Calculated properties

r2SCAN meta-GGA gives BeMgSe2 (Cm, no. 8) (600 K) a frequency below which phonons contribute 50% of κL of 59 cm^-1 and a frequency below which phonons contribute 90% of κL of 136 cm^-1. r²SCAN with HSE06 band edges gives Ni on Y's site in xenotime YPO4 (I41/amd) an ε(+/0) − Ev of 0.53 eV, an Ec − ε(+/0) of 7.29 eV, an ε(0/−) − Ev of 1.21 eV, an Ec − ε(0/−) of 6.61 eV, an ε(−/2−) − Ev of 5.54 eV and an Ec − ε(−/2−) of 2.28 eV.